Computed values

CaGdAgF6 in P-6 was studied in r²SCAN, where its formation energy equals -3.64 eV/atom.